Computed values

According to vdW-DF-cx, L12 Pt3V (remark: doubtful) has a magnetic moment per formula unit of 1.25 μB.
At the r2SCAN level, Ge4Ni6Sr (No. 187) shows a total magnetic moment of 0.00 μB/formula unit.
At the r2SCAN level, Li2NaSm2Tl4 (No. 139) (remark: 4f moments left out) shows a net magnetic moment of 0.00 μB per formula unit.
At the HSE06 level, BrMn2Sb (No. 156) shows a magnetic moment of 0.02 μB per formula unit.
At the HSE06 level, Bi3RuMn2O9 (C2/m) (remark: another spin order may be lower) shows a net moment of 9.66 μB/formula unit.
At the rev-vdW-DF2 level, GeMnSSe (No. 31) (remark: another spin order may be lower) shows a magnetic moment of 4.89 μB per formula unit.
At the r2SCAN level, β-Mg2O7P2 shows a total spin moment per formula unit of 0.00 μB.
According to r2SCAN, BaFMgO4P (No. 14) has a magnetic moment of 0.00 μB/formula unit.